We ran r2SCAN on ZnV2O6 (No. 2) and found that its unit cell volume is 300.8 Å³ and its number of atoms in the cell is 27.